| formula | space group | case | theory | result |
|---|---|---|---|---|
| Lu3Ru2Hg | No. 123 | - | DFT (r2SCAN) | bare intraband plasma frequency ħω_p 5.56 eV; lowest principal unscreened plasma frequency 5.43 eV; lowest bulk plasmon energy 13.33 eV; −Re(ε)/Im(ε) at a wavelength of 633 nm 0.01; solar absorptance of an opaque sample 42 %; luminous transmittance T_lum for a 10 nm thin film 35 % |
| C5H10N2O5 | No. 15 | - | GW (G₀W₀@PBEsol) | theoretical energy gap 7.99 eV |
| TeSe2 | R-3m | - | r2SCAN+rVV10 | energy above hull (E_hull) 14 meV per atom; atomization energy per atom 2.64 eV atom⁻¹; calculated density 5.71 g/cm³; DFT+SOC formation energy 0.011 eV atom⁻¹ |
| 2H delafossite CuInO2 | - | at a temperature of 600 K | DFT (r2SCAN) | a-axis phonon thermal conductivity κph 11 W/m-K; κ_lat (b axis) 11 W/m-K; phonon thermal conductivity parallel to c 18 W/m-K |